Simulation summary

* Ag5F4I in I4/m, +2.25% biaxial strain in the (001) plane: r2SCAN meta-GGA elastic strain energy 5.770 meV/atom, average in-plane stress (tensile positive) 2.521 GPa
* Nd4Ni3O8 in I4/mmm: HSE06 hybrid DFT (remark: 4f levels left out) theoretical E_gap 1.50 eV
* Cs2I6Te in Fm-3m, vacant Cs site, chemical potential limit: equilibrium with host decomposition phases: r2SCAN+rVV10 with HSE06 band edges (remark: further charges may be stable) E_f(q = 0, EF = E_VBM) 1.60 eV, E_f(q = -1, EF = E_VBM) 2.04 eV
* Ag3ClF2 in Pmmn: r2SCAN meta-GGA a-axis hole effective mass 0.71 m₀, c-axis hole effective mass 1.8 m₀, mh* along b 2.4 m₀
* BaCo2N2 in I4/mcm: r2SCAN meta-GGA cell volume per atom 16.4 A^3/atom
* O12Sr4Ta3V in Im-3m: r2SCAN+U theoretical band gap of the insulating spin channel 1.18 eV
* Mo5Nb4V in P4/mmm: r2SCAN meta-GGA avg. Bader charge (Nb) 0.56 e, avg. Bader charge (V) 0.66 e, avg. Bader charge (Mo) -0.58 e
* Ag2O3Sr2 in C2/m: r2SCAN meta-GGA formation energy per atom -1.69 eV per atom
* MgZnSe2 in Pmn21, Al on Mg's site: DD-RSH-CAM (+1/0) charge transition level above the VBM 3.73 eV, (+1/0) charge transition level below the CBM 0.04 eV
* BeCa2O3 in Imm2: r2SCAN meta-GGA (remark: doubtful: two programs disagree under PBEsol) wavenumber of the lowest-lying optical phonon at the Brillouin zone centre (negative if imaginary) -178.3 1/cm
* GeInS3 in C2/m, evaluated at temperature T = 300 K: r2SCAN+rVV10 cutoff frequency for 50% of the phonon heat transport 52 1/cm, cutoff frequency for 90% of the phonon heat transport 159 1/cm
* Ta2Al in I4/mmm: r2SCAN meta-GGA cell volume per atom 17.3 A^3/atom
* BiSbTe3 in P2/m, Hf atom occupying a Bi lattice site, at the allowed chemical potentials that minimize its formation energy: r2SCAN+rVV10 with HSE06 band edges (remark: further charges may be stable) E_f(q = +1, EF = E_VBM) 0.24 eV, E_f(q = 0, EF = E_VBM) 0.88 eV
* Sr3PdGa3 in C2/m: r2SCAN meta-GGA ħω_p 2.51 eV, vF,rms 2.87 ×10⁵ m/s, interconnect figure of merit ρλ 24.8 ×10⁻¹⁶ Ω m², minimum plasma energy ħω_p 1.47 eV, highest plasma frequency ωp in any direction 3.45 eV, ρ × λ (best axis) 14.3 ×10⁻¹⁶ Ω m²
* KYb(BH4)4 in C2/c: r2SCAN and HSE06 optical dielectric constant 2.28, refractive index 1.51, linear birefringence 0.002, sub-gap reflectivity R 0.041, αe 17.7 Å³ per formula unit, maximum polar-mode LO frequency ωLO 2592 1/cm
* Ir2La6Pt in P-31m: r2SCAN meta-GGA orbital-resolved DOS at EF for La 5d (eV⁻¹ per La atom) 0.81, orbital-resolved DOS at EF for La 4f (eV⁻¹ per La atom) 0.077, orbital-resolved DOS at EF for Ir 5d (eV⁻¹ per Ir atom) 0.10, orbital-resolved DOS at EF for Pt 5d (eV⁻¹ per Pt atom) 0.11
* Mg3S5Sr2 in Pmn21: r2SCAN meta-GGA ρ 2.74 g/cm3, cohesive energy 4.29 eV per atom
* O5PbTi2 in Pmmn, evaluated at temperature T = 300 K: r2SCAN meta-GGA 100 × F_cubic/F_harmonic at classical thermal displacements 16, Γ_4ph as a percentage of Γ_total for heat-carrying phonons 16, percent of lattice heat conduction due to interband phonon tunneling 16
* GeMgN2 in I-42d, vacant Mg site: r2SCAN with HSE06 band edges (remark: further charges may be stable) 0–0 transition energy for electron capture starting from charge state -1 1.86 eV, Franck–Condon relaxation energy on electron trapping by the -1 charge state 0.62 eV, mean phonon energy Eph for capture of an electron by the -1 charge state 65 meV, lower bound on the Huang–Rhys factor S for electron capture in charge state -1 9.5, configuration-coordinate crossing-point barrier for electron capture by the -1 charge state 0.62 eV, luminescence band maximum for radiative capture of an electron by the defect with charge -1 1.24 eV
* AlGe2NdO7 in P21/c: r2SCAN meta-GGA formation energy per atom -2.65 eV per atom
* InTe in R3m, evaluated at temperature T = 300 K: r2SCAN+rVV10 100 × F_cubic/F_harmonic at classical thermal displacements 20, Γ_4ph as a percentage of Γ_total for heat-carrying phonons 16, percent of lattice heat conduction due to interband phonon tunneling 0.00
* BiSc(BO3)2 in R-3, holes: HSE06+SOC maximum power factor per unit relaxation time (PF/τ) at 300 K 28 ×10¹⁰ W/(m K² s), maximum power factor per unit relaxation time (PF/τ) at 600 K 45 ×10¹⁰ W/(m K² s), maximum power factor per unit relaxation time (PF/τ) at 900 K 49 ×10¹⁰ W/(m K² s)
* Cs2TlNpCl6 in Pmmn: r2SCAN+U local magnetic moment on Np 3.68 μB
* B4 MgSe: r2SCAN and r2SCAN+rVV10 static dielectric constant 6.7